Calculated properties

* La4FeSb2Se10 (Pbcm): RPBE unit cell volume (68 atoms) 1810 Å³
* Lu1 O3 Sc1 (C2/m, monoclinic): DFT (PBE) unit cell volume 264.3 Å³, number of formula units Z 4
* Al3 Co2 (I4/mmm, tetragonal): r2SCAN meta-GGA unit cell volume (10 atoms) 121.5 Å³
* SnSi2Ge3 (Cm): GFN1-xTB (tight binding) unit cell volume 295.2 Å³, number of formula units Z 2
* Hg1 S6 Te2 Zn7 (P3m1, trigonal): PET-OMat-S+D3(BJ) (machine-learned potential) unit cell volume (16 atoms) 356.9 Å³, volume per atom 22.30 Å³
* Al1 Ga1 P2 (P4̄m2, tetragonal): r2SCAN meta-GGA unit cell volume 81.49 Å³, number of formula units Z 1
* Ge1 Si2 Sn1 (R3m, rhombohedral): MACE-MPA-0 (machine-learned potential) unit cell volume (hexagonal axes) 293.0 Å³, number of formula units Z 3
* MgPd2Ag (P4/mmm): SevenNet-0 (machine-learned potential) (remark: doubtful: it relaxed to a cell whose proportions differ from the given one's by over 8%) unit cell volume (4 atoms) 65.88 Å³, volume per atom 16.47 Å³